Calculated properties

Formula & Space group & Theory & Resistivity times mean free path along worst axis [×10⁻¹⁶ Ω m²] \\
\hline
orthorhombic CoY$_2$As & Amm2 & r²SCAN & 150 \\
tetragonal Rh$_4$ScY$_3$ & P4/mmm & r²SCAN & 16.8 \\